Calculations on orthorhombic TbFe6Ga6 [Immm] with r2SCAN (remark: 4f moments left out) yield a total magnetization per formula unit of 13.11 Bohr magnetons. Calculations on orthorhombic TiMoNi6 [Pmm2] with r2SCAN yield a net moment of 0.00 μB/formula unit. With HSE06, we obtain for rhombohedral Sc3RhO6 [R-3] a total spin moment of 0.00 μB/formula unit. Calculations on monoclinic Ca5Au2 [C2/c] with r2SCAN yield a magnetic moment of 0.00 μB per formula unit. Calculations on triclinic Fe2HfSnO6 [P1] with r²SCAN+U yield a magnetic moment of 0.00 μB/formula unit. Calculations on trigonal Zn2In2Se5 [P3m1] with r²SCAN+U+rVV10 yield a net magnetic moment of 0.00 μB per formula unit. Calculations on rhombohedral Pt3In4 [R-3m] with r2SCAN yield a magnetic moment per formula unit of 0.00 μB. With r2SCAN, we obtain for triclinic BaSi7P10 [P1] a net magnetic moment of 0.00 μB/formula unit. Calculations on Mg3TeO6 [R-3] with HSE06+D3 yield a magnetic moment of 0.00 μB per formula unit. With r2SCAN, we obtain for orthorhombic Mn3B2HfO8 [Pmc21] (remark: another spin order may be lower) a total spin moment of 5.00 μB per formula unit. Calculations on monoclinic CoIn [C2/m] with HSE06 (remark: another spin order may be lower) yield a total magnetic moment of 1.66 μB/formula unit. Calculations on Rb2ZnMnF6 [Fm-3m] with r²SCAN+U yield a net moment of 0.00 μB/formula unit. Calculations on B2 HfCo with PBE (remark: not the ground state; doubtful) yield a net magnetic moment of 0.72 μB/formula unit. Calculations on LiBi2Te4 [R-3m] with r2SCAN yield a net magnetic moment of 0.00 μB per formula unit. Calculations on cubic MgZrF6 (magnesium fluorozirconate) [Fm-3m] with r2SCAN yield a magnetic moment per formula unit of 0.00 μB. Calculations on tetragonal CeVO4 (cerium(III) vanadate) [I41/amd] with r2SCAN yield a magnetic moment of 1.00 μB/formula unit.